La3Co4Sn13 (Pm-3n)
functional: r²SCAN
per-atom electron population of the occupied La(5d) states: 2.4
occupied La 5d band centre relative to E<sub>F</sub>: -2.93 eV
per-atom electron population of the occupied La(4f) states: 0.2
occupied La 4f band centre relative to E<sub>F</sub>: -1.56 eV
per-atom electron population of the occupied Co(3d) states: 8.0
occupied Co 3d band centre relative to E<sub>F</sub>: -1.57 eV

Ba<sub>2</sub>Au<sub>5</sub>Ga<sub>4</sub> intermetallic (Fmmm)
functional: r²SCAN
per-atom electron population of the occupied Ba(5p) states: 6.0
occupied Ba 5p band centre relative to E<sub>F</sub>: -14.07 eV
per-atom electron population of the occupied Au(5d) states: 9.6
occupied Au 5d band centre relative to E<sub>F</sub>: -4.96 eV
per-atom electron population of the occupied Ga(4s) states: 1.5
occupied Ga 4s band centre relative to E<sub>F</sub>: -6.41 eV

C14H11ClN2OS (P-1)
functional: r²SCAN+rVV10
per-atom electron population of the occupied N(2p) states: 3.5
VBM-referenced center of mass of the occupied N 2p partial DOS: -6.41 eV
per-atom electron population of the occupied S(3p) states: 4.3
VBM-referenced center of mass of the occupied S 3p partial DOS: -1.50 eV
per-atom electron population of the occupied Cl(3p) states: 5.1
VBM-referenced center of mass of the occupied Cl 3p partial DOS: -3.58 eV

NiGeTaO<sub>6</sub> (P4<sub>2</sub>nm)
functional: r²SCAN+U
per-atom electron population of the occupied Ta(5d) states: 2.3
VBM-referenced center of mass of the occupied Ta 5d partial DOS: -4.20 eV
per-atom electron population of the occupied O(2p) states: 5.0
VBM-referenced center of mass of the occupied O 2p partial DOS: -3.05 eV